DFT results

We ran AM05 on PdHgPb4 in I422 and found that its conventional cell volume is 306.8 Å³ and its number of formula units Z is 2.
When Hf2Ti2MoSn3 in C2/m is calculated with DFT (r2SCAN), the unit cell volume is 627.5 Å³, the number of formula units Z is 4 and the volume per atom is 19.61 Å³.
When L10 PtPd is calculated with RPBE, the unit cell volume is 31.47 Å³ and the number of atoms in the cell is 2.
When CsNdO2 in P63/mmc is calculated with HSEsol, the unit cell volume is 156.2 Å³ and the number of formula units Z is 2.
When W7MoTe16 in P-6m2 is calculated with hybrid DFT (HSE06), the cell volume V (24 atoms) is 651.4 Å³ and the volume per atom is 27.14 Å³.
When Co3MnO8 in P63mc is calculated with r2SCAN+U, the cell volume V is 229.0 Å³ and the number of formula units Z is 2.
When SrRh2Se6 in P-31m is calculated with hybrid DFT (HSE06), the cell volume is 208.8 Å³, the number of formula units Z is 1 and the volume per atom is 23.20 Å³.
When Sr3CaO4 in Pm-3m is calculated with DFT (r2SCAN), the cell volume is 131.2 Å³, the number of atoms in the cell is 8 and the volume per atom is 16.41 Å³.
When gallium(III) oxide in Pnma is calculated with DFT (r2SCAN), the unit cell volume (20 atoms) is 209.6 Å³ and the volume per atom is 10.48 Å³.
We ran DFT (LDA) on SrMgPF in P4/nmm and found that its unit cell volume is 149.5 Å³, its number of formula units Z is 2 and its volume per atom is 18.69 Å³.
We ran DFT (PBEsol) on wurtzite-stannite Cu2HgGeS4 in Pmn21 and found that its unit cell volume (Z = 2) is 311.0 Å³.
When ScAl2N3 in Imm2 is calculated with PET-OMAD-S (machine-learned potential), the unit cell volume is 139.5 Å³ and the number of atoms in the cell is 12.